Simulation summary

DFT (r2SCAN) predicts that Zn5SeS4 in I-4m2, no. 119 has a strongest Raman line of 273 cm-1, a strongest Raman line percent of area of 29, a strongest Raman line efficiency of 17 ×10⁻⁹ per cm per sr, a total Raman efficiency of 58 ×10⁻⁹ per cm per sr and a mean electronic permittivity of 5.61.